With r²SCAN, we obtain for a-(HfO$_{2}$)$_{0.542}$(ZrO$_{2}$)$_{0.328}$(La$_{2}$O$_{3}$)$_{0.13}$ (remark: a learned potential made the glass) a static dielectric constant of 21.074.

With r²SCAN, we obtain for amorphous Ge43Si8S25Se24 (remark: a learned potential made the glass) a static dielectric constant of 16.9.

With r²SCAN, we obtain for a-(SiO$_{2}$)$_{0.815}$(Al$_{2}$O$_{3}$)$_{0.087}$(GeO$_{2}$)$_{0.098}$ (remark: a learned potential made the glass) a static dielectric constant of 4.378.

With r²SCAN, we obtain for a-Al$_{0.37}$Si$_{0.33}$B$_{0.3}$O$_{1.13}$N$_{0.357}$ (remark: a learned potential made the glass) a static dielectric constant of 5.93.

With r²SCAN, we obtain for amorphous Si76N24 at 2.463 g/cm³ (remark: a learned potential made the glass) a static dielectric constant of 13.316.

Calculations on a-In$_{7}$Te$_{24}$Se$_{69}$ with r²SCAN+rVV10 (remark: a learned potential made the glass) yield a static dielectric constant of 19.9.

With r²SCAN, we obtain for amorphous Zn59Ga27In14 oxide (remark: a learned potential made the glass) a static dielectric constant of 14.228.

Calculations on amorphous Ti68La32 oxide with r²SCAN (remark: a learned potential made the glass) yield a static dielectric constant of 29.423.